Calculated properties

Calculations on orthorhombic Ra₂SiO₄ (space group Pnma, No. 62) with HSE06 yield a net moment of 0.00 μB per formula unit.